Within r²SCAN+rVV10, Cs2CdSnI6 (Fm-3m) is found to have an n-type DOS effective mass of 0.50 m₀, an effective density of states at the conduction band edge at 300 K of 8.8e+18 cm^-3, a CB1–CB2 separation of 2.90 eV, a m$_{h}$* of 0.45 m₀, a valence band DOS mass of 1.7 m₀ and a valence-band effective DOS at 300 K of 5.4e+19 cm^-3. Within r²SCAN+U+rVV10, CoGaBrCl4 (P-1) is found to have a net magnetic moment μ of 0.00 Bohr magnetons per atom. OOsPY (P4/nmm, tetragonal) was studied in r2SCAN, where its free-carrier plasma frequency equals 3.21 eV, its v$_{F}$,rms equals 5.74 ×10⁵ m/s, its interconnect figure of merit ρλ equals 27.8 ×10⁻¹⁶ Ω m², its minimum plasma frequency equals 0.45 eV, its maximum plasma frequency equals 3.92 eV and its resistivity–mean free path product along the best axis equals 18.6 ×10⁻¹⁶ Ω m². ClI$_{2}$RbSr (P4/mmm, tetragonal) was studied in r²SCAN+rVV10, where its n-type DOS effective mass equals 0.38 m₀, its effective density of states at the conduction band edge at 300 K equals 6e+18 cm^-3, its CB1–CB2 separation equals 0.51 eV, its m$_{h}$* equals 1.4 m₀, its valence band DOS mass equals 2.4 m₀ and its valence-band effective DOS at 300 K equals 9.4e+19 cm^-3. copper vanadium oxide (CuVO$_{4}$) (Imma, orthorhombic) was studied in derived from AMSET without the carriers' screening of phonons (r²SCAN's bands fitted to HSE06's, with spin-orbit coupling), and from the phonons' Boltzmann equation (r²SCAN+U+rVV10), where its figure of merit zT at 600 K and optimal electron doping, with κ$_{l}$ scaled from its 300 K value equals 0.056. strontium tin selenide (SrSn$_{2}$Se$_{4}$) (Cmcm, orthorhombic) was studied in r²SCAN+rVV10, where its free-carrier plasma frequency equals 1.48 eV, its v$_{F}$,rms equals 3.15 ×10⁵ m/s, its interconnect figure of merit ρλ equals 77.7 ×10⁻¹⁶ Ω m², its minimum plasma frequency equals 0.72 eV, its maximum plasma frequency equals 1.84 eV and its resistivity–mean free path product along the best axis equals 51.1 ×10⁻¹⁶ Ω m². Within r2SCAN, a vacant nitrogen site complexed with a boron-on-silicon substitution ($\mathrm{Va_{N}}$–$\mathrm{B_{Si}}$) in disilicon dinitride oxide (Si$_{2}$N$_{2}$O) (Cmc2$_{1}$, orthorhombic) (remark: B_Si–v_N can rearrange into a lower defect; v_N can rearrange into a lower defect) is found to have a complex binding energy for $\mathrm{B_{Si}}^{-}$ + $\mathrm{Va_{N}}^{+}$ → ($\mathrm{B_{Si}}$–$\mathrm{Va_{N}}$)$^{0}$ (> 0 is attractive) of 3.05 eV and a complex binding energy for $\mathrm{B_{Si}}^{-}$ + $\mathrm{Va_{N}}^{-}$ → ($\mathrm{B_{Si}}$–$\mathrm{Va_{N}}$)$^{2-}$ (> 0 is attractive) of -0.87 eV. Within PBEsol, the (11$\bar{2}$0) surface of cesium manganese bismuth chloride (CsMnBiCl$_{6}$) (P312, trigonal) (slab thickness = 13.7 Å) is found to have a surface energy γ of 0.16 J m-2. Ca₂UF₈ (I4/mmm, No. 139) was studied in HSE06, where its largest unsigned sphere-projected magnetic moment among uranium sites equals 1.72 μB. Cd$_{8}$S$_{6}$SeTe (Pm, monoclinic) (fixed Hg$_{8}$S$_{6}$TeSe cell) was studied in Stillinger-Weber (force field), where its frequency of the lowest Γ-point optical mode (negative values denote imaginary frequencies) equals 78.30 cm⁻¹. Within r2SCAN, CInOY (R$\bar{3}$m, rhombohedral) is found to have a V/N of 15.7 Å³ per atom. Within r²SCAN+rVV10, BaSb2S4 (P21/c) (at 300 K) is found to have a κ$_{ph}$ of 0.67 W/m·K, an isotopically pure lattice thermal conductivity of 0.67 W/m·K, a κ$_{ph}$ with boundary scattering for 100 nm grains of 0.58 W/m·K, a lattice thermal diffusivity of 0.46 mm²/s, a ρc_v of 1.46 MJ/(m³ K) and a heat-capacity-weighted anharmonic linewidth (% of frequency) of 4.2. Within r2SCAN, Hf$_{2}$CoNi intermetallic (Fm$\bar{3}$m, cubic) is found to have a net magnetic moment μ of 0.10 Bohr magnetons per atom. Within HSE06, CHfNZr (P3m1, trigonal) is found to have a calculated band-gap energy of 0.00 eV. A thin (001)-oriented layer of MgScNi intermetallic (roughly 8 angstroms thick, using the ordered phase's crystallographic axes, outermost magnesium atoms replaced by indium) was studied in LDA, where its work function Φ equals 4.00 eV. Within r2SCAN, lithium calcium cadmium chloride (Li$_{2}$CaCdCl$_{6}$) (R3, rhombohedral) is found to have an energy separation ΔE to the next valence band of 0.00 eV. sodium lanthanum thallium iodide (NaLaTl$_{2}$I$_{6}$) (R3, rhombohedral) was studied in Hartree-Fock, where its B$_{0}$ equals 8 GPa. In$_{2}$SSe (P3m1, trigonal) was studied in r2SCAN, where its powder SHG coefficient equals 45.8 pm/V, its d$_{max}$ for E(2ω) ∥ E(ω) equals 99.2 pm/V and its nonlinear optical Miller delta δ$_{M}$ equals 0.292 pm/V. calcite-type aluminium orthoborate (R$\bar{3}$c, rhombohedral) (temperature: 300) was studied in Boltzmann equation in r²SCAN, where its directionally averaged lattice thermal conductivity κ$_{L}$ at 300 K from the r2SCAN phonon BTE equals 44.30 W/m·K, its lattice contribution to the thermal conductivity along the least conducting axis at 300 K, calculated by solving the BTE with the r²SCAN functional equals 42.52 W/m·K, its ratio of κ$_{L}$ in the most conductive direction to that in the least conductive at 300 K (Boltzmann transport, r²SCAN) equals 1.06, its mean phonon Γ/ω at 300 K (r2SCAN BTE) equals 0.55 % and its proportion of κ$_{L}$ due to wave-like phonon tunnelling at 300 K (Boltzmann equation, r2SCAN) equals 1.04 %. Cl$_{2}$CsO$_{6}$Rb (C2/c, monoclinic) was studied in r2SCAN, where its electron effective mass at 4° from the normal to the bc plane equals 3.2 m₀, its electron effective mass in a direction tilted 4 degrees from the c axis equals 10 m₀ and its electron m* (∥ b) equals 17 m₀. Within HSE06, NaNO2 (C2) (remark: doubtful: it relaxed to a cell whose proportions differ from the given one's by over 8%) is found to have a frequency of the lowest Γ-point optical mode (negative values denote imaginary frequencies) of 65.69 cm⁻¹. mercury cadmium indium iodide (HgCdIn$_{2}$I$_{4}$) (C2/m, monoclinic) was studied in r²SCAN+rVV10, where its average QTAIM charge of Hg equals -0.09 e, its average QTAIM charge of Cd equals 0.89 e, its average QTAIM charge of In equals 0.65 e and its average QTAIM charge of I equals -0.53 e. Within r2SCAN, Ca4SnGe (P21/m) is found to have a V/N of 29.9 Å³ per atom. MgV2S4 (Pnnm) (on the lattice of MgNb2S4) was studied in HSE06, where its calculated E$_{g}$^dir equals 0.720 eV.